DFT results

## tetragonal BiCdO₂Br [I4mm]
optB86b-vdW results
unit cell volume: 190.5 Å³
number of formula units Z: 2

## Fe3Ge [Pm-3m]
r²SCAN results
unit cell volume (Z = 1): 49.08 Å³
volume per atom: 12.27 Å³

## monoclinic zinc arsenate [P2₁/c]
r²SCAN results
cell volume: 344.0 Å³
number of atoms in the cell: 26

## tetragonal Zr₂SiGeO₈ [I4̄m2]
r²SCAN results
unit-cell volume: 273.4 Å³
number of formula units Z: 2

## YScMgAl [F-43m]
r²SCAN results
cell volume V (16 atoms): 365.6 Å³
volume per atom: 22.85 Å³

## BaHAt [P4/nmm]
GGA-PBEsol results
unit cell volume: 173.4 Å³
number of formula units Z: 2

## orthorhombic SbNS₂Cl₆ [Immm]
r²SCAN+D4 results
volume of the unit cell: 514.6 Å³
number of atoms in the cell: 20
volume per atom: 25.73 Å³

## trigonal ReRuAlSi₂ [P3m1]
r²SCAN results
conventional cell volume (5 atoms): 73.50 Å³

## orthorhombic copper stannate [Pnma]
HSE results
unit-cell volume (Z = 4): 219.2 Å³
volume per atom: 10.96 Å³

## β-silicon nitride
r²SCAN results
cell volume V (Z = 2): 145.5 Å³
volume per atom: 10.39 Å³

## triclinic CuAgZnBr₄ [P1]
r²SCAN results
unit-cell volume: 196.0 Å³
number of atoms in the cell: 7
volume per atom: 28.00 Å³

## rhombohedral BaMg₂(AsO₄)₂ [R3̄]
r²SCAN results
cell volume (hexagonal axes, Z = 3): 507.8 Å³